Computed values

Ba₅Al₉ (space group R3̄m) by r²SCAN → bulk modulus 39 GPa
ordered GeSe₀.₅S₀.₅ (space group P2₁/m) by rev-vdW-DF2 → magnetic moment 0.00 μB/atom
L21 ScAg₂In, (110) slab, ScAg₂In termination above ScAg₂In by r²SCAN → tensile surface stress averaged over directions 1.7 N/m
Tl2AgVS4 (space group C2/c) by r2SCAN+rVV10 → gap slope with pressure -49.8 meV/GPa, calculated gap slope with log volume 1.21 eV, calculated least direct gap slope with log volume 1.26 eV, hydrostatic bulk modulus 24.3 GPa